First-principles data

LiMo4Nd2O16Tl (C2/c, monoclinic), neodymium-site vacancy (VNd), optimal growth conditions for forming the defect | r2SCAN with HSE06 band edges (remark: further charges may be stable) | formation energy for E_F in the middle of the band gap 1.36 eV